Calculated properties

According to GGA-PBEsol, Cd2SSe (space group P3m1, trigonal) has an electron effective mass of 0.08 m₀. According to r²SCAN, Rb2Ra2O3 (space group C2/m) has an electron effective mass of 0.40 m₀. According to r²SCAN+rVV10, lithium yttrium bromide (space group C2/c, monoclinic) has an electron effective mass of 1.50 m₀. At the r²SCAN, without spin-orbit coupling, over all directions level, BeSiN2 (space group Pca21) shows an electron effective mass of 0.45 m₀. According to r²SCAN+rVV10, Cs3Te18Tm11 (space group C2/m, monoclinic) has an electron effective mass of 0.48 m₀. According to r²SCAN, AmHfKO6Zr (space group Cm, monoclinic) has an electron effective mass of 22.00 m₀. According to r²SCAN+rVV10, Ce2LaRb3S6 (space group C2/m, monoclinic) has an electron effective mass of 2.20 m₀. At the r²SCAN+U level, CrF9Tl3Zn2 (space group C2/m, monoclinic) shows an electron effective mass of 0.93 m₀. According to r²SCAN+rVV10, C14H13NO7 (space group P2_1, monoclinic) has an electron effective mass of 12.00 m₀. At the r²SCAN+rVV10 level, Pb2RaSe3 (space group Immm, orthorhombic) shows an electron effective mass of 0.24 m₀. At the r²SCAN level, magnesium polonide (space group F-43m, cubic) shows an electron effective mass of 0.11 m₀. According to HSE06 with spin-orbit coupling where it matters, over all directions, GaPSZn (space group R3m, rhombohedral) has an electron effective mass of 0.37 m₀.